First-principles data

Q: What does r2SCAN with HSE06 band edges give for Ca vacancy in Ca6SnO8 (space group Fm-3m) (remark: further charges may be stable)?
A: The unpaired-electron count n_unp at a net charge of +2 is 0.00, the unpaired-electron count n_unp at a net charge of -1 is 1 and the unpaired-electron count n_unp at a net charge of -2 is 0.00.

Q: What does r2SCAN+rVV10 give for rhombohedral scandium iodate (Sc(IO3)3) (space group R-3, no. 148)?
A: The E_vac − E_CBM (monolayer) is 2.53 eV, the vertical distance between the top and bottom atoms of a layer is 2.61 Å, the single-layer strain on separation from the parent crystal is 0.5 %, the bulk interlayer spacing is 4.63 Å and the min. interlayer contact length is 2.77 Å.

Task: estimate the r2SCAN+U result for MgNiSiO4 olivine.
Answer: Mg a-axis RMS displacement at 298 K 0.082 Å, root-mean-square displacement of magnesium atoms along b at 298 K 0.066 Å, u_rms of Mg along c at 298 K 0.066 Å, Ni a-axis RMS displacement at 298 K 0.062 Å, root-mean-square displacement of nickel atoms along b at 298 K 0.067 Å and u_rms of Ni along c at 298 K 0.066 Å

Q: What does HSE06 with spin–orbit coupling give for CaBiO3 (space group P21/c)?
A: The Seebeck coefficient S of the undoped material at 900 K is -243 μV/K.

Task: estimate the DFT-r2SCAN result for hexagonal Ti6PtTe2 (space group P-62m, no. 189).
Answer: bandwidth of hyperbolic dispersion 0.00 eV and mean ε2 over 800–2500 nm (interband only, no Drude term) 45

Q: What does DFT-r2SCAN give for monoclinic Cr3RuRh6 (space group P2_1/m, no. 11)?
A: The electronic density of states at the Fermi level N(E_F) is 0.93 per eV per atom.

Task: estimate the r2SCAN+rVV10 with HSE06 band edges result for NbAs(001) (I4_1md) on a RuSi(100) (P2_13) substrate (remark: this method failed a lab check: a barrier's change between two metals on one substrate).
Answer: Schottky barrier Φ_n 0.43 eV

Task: estimate the DFT-PBEsol result for orthorhombic Ti4CuAu3 (space group Pmm2, no. 25).
Answer: rigidity modulus 59 GPa and elastic modulus (E) 157 GPa

Task: estimate the DFT-r2SCAN result for orthorhombic osmium ditelluride (OsTe2) (space group Pnnm, no. 58).
Answer: 11 component of the elastic stiffness tensor in Voigt notation 197 GPa, 12 component of the elastic stiffness tensor in Voigt notation 67.6 GPa, 13 component of the elastic stiffness tensor in Voigt notation 95.2 GPa, 22 component of the elastic stiffness tensor in Voigt notation 289 GPa, 23 component of the elastic stiffness tensor in Voigt notation 55.9 GPa and 33 component of the elastic stiffness tensor in Voigt notation 248 GPa

Task: estimate the r2SCAN with HSE06 band edges result for a lanthanum-on-barium substitution in K2NiF4-type Ba2ZrO4 (growth conditions giving the lowest defect formation energy) (remark: further charges may be stable).
Answer: formation energy (E_F = E_g/2) -1.28 eV

Q: What does DFT-r2SCAN give for Fe-B metallic glass (15 at.% B, balance Fe) (remark: a learned potential made the glass)?
A: The dens. is 7.42 g/cm³.

Task: estimate the DFT-r2SCAN result for orthorhombic Au4In (space group Imma, no. 74).
Answer: ratio of absorption cross-section to particle volume for a small sphere suspended in water at wavelengths of 400 to 700 nm 19 μm²/μm³ and ratio of absorption cross-section to particle volume for a small sphere suspended in water at wavelengths of 700 to 1350 nm 2.9 μm²/μm³